When monoclinic MnNaF4 (010) (space group P2_1/c) (top layer F, then F and NaMn) is calculated with r2SCAN+U, the energy of occupied surface states above the valence band maximum is 0.19 eV, the surface LUMO depth below the bulk conduction band minimum is 0.29 eV and the azimuthally averaged tensile surface stress is 0.7 N/m.
When GdAuSe2 (space group P-421m) is calculated with r2SCAN, the energy above the ground-state hull is 83 meV per atom, the cohesive energy is 4.42 eV per atom, the mass density is 8.62 g/cm3 and the formation energy E_f calculated with spin–orbit coupling (SOC) is -1.281 eV per atom.
We ran r2SCAN+rVV10 on hexagonal MoTe2 (0001) on hexagonal BaAgSb (0001) and found that its ideal work of separation is 0.543 J/m^2, its d_min (film–substrate) is 3.44 Å and its interface dipole barrier is 2.89 eV.
We ran r2SCAN on hexagonal RhNbP (space group P-62m) and found that its ρλ product along the least favorable axis is 28.2 ×10⁻¹⁶ Ω m².
When trigonal Zn2SrSb2 (space group P-3m1) is calculated with r2SCAN+rVV10, the ε2^inter(3 eV) is 24 and the ε2^inter(5 eV) is 9.7.
When tetragonal BaWO4 (112) on cubic Si (100), fit 3 is calculated with r2SCAN+rVV10, the ideal work of separation is 1.03 J/m^2, the d_min (film–substrate) is 1.74 Å and the interface dipole barrier is -1.91 eV.
We ran r2SCAN on amorphous Sm0.6Ti0.4O1.7 on GaN (remark: a learned potential made the glass) and found that its dielectric layer mass density is 5.736 g/cm3 and its ε∞ of the gate dielectric is 4.145.
We ran r2SCAN with HSE06 band edges on Sb vacancy in Mg2InSbN4 (space group Pmn21) (remark: further charges may be stable) and found that its (+3/+2) charge transition level above the VBM is 0.97 eV, its (+3/+2) charge transition level below the CBM is 1.27 eV, its (+2/+1) charge transition level above the VBM is 1.29 eV and its (+2/+1) charge transition level below the CBM is 0.95 eV.
We ran r2SCAN shifted to the HSE06 gap on orthorhombic Rh2CuO6 (space group Pmn2_1) and found that its long-wavelength refractive index is 5.60, its high-frequency dielectric constant is 31.4, its n(589 nm) is 2.81, its Δn(λ → ∞) is 0.154, its birefringence value (Δn) at λ = 589 nm is 1.075 and its direct absorption onset at α = 1 μm⁻¹ is 0.83 eV.
When orthorhombic CoHoC2 (space group Amm2) is calculated with r2SCAN, the EFG Vzz (Co) is 8.51 ×10²¹ V/m², the EFG asymmetry (Co) is 0.23, the magnitude of CQ(Co) is 86.4 MHz, the highest Co NQR frequency is 18.4 MHz, the EFG Vzz (C) is -2.71 ×10²¹ V/m² and the EFG asymmetry (C) is 0.94.
When cubic In2MgCa (space group Fm-3m) is calculated with SOGGA11, the volume per atom is 27.6 Å³/atom.
When tetragonal ZnNi2Pt (space group I-4m2) is calculated with MACE-MPA-0 (machine-learned potential), the lowest optical phonon frequency at Γ (imaginary shown as negative) is 130.1 cm^-1.